Ga4GeSb2Te(100) slab (I-42m, tetragonal), 12.1 Å film / HSE06 / ⟨d_NN⟩: 2.516 Å / film thickness (nucleus to nucleus): 10.03 Å / shortest nearest-neighbor distance: 2.400 Å
Sc8As4S3 (C2/m, monoclinic) / r²SCAN / imaginary part of the interband dielectric function at 3 eV: 7.9 / imaginary part of the interband dielectric function at 5 eV: 7.7